First-principles data

Within PBEsol, Cu$_4$S$_3$Se (P-4m2) is found to have a density of 5.081 g/cm³, a mean distance to the nearest neighbour of 2.230 Å, a lattice constant a of 3.670 Å, a lattice constant c of 10.42 Å and a mean distance from the Cu site to its 4 nearest neighbours of 2.251 Å.
K$_2$LaSSbTe$_3$ (Pm) was studied in r2SCAN, where its density equals 4.382 g/cm³, its mean distance to the nearest neighbour equals 3.023 Å, its lattice constant a equals 7.977 Å, its lattice constant b equals 4.454 Å, its lattice constant c equals 8.484 Å and its β of the conventional cell equals 108.6 °.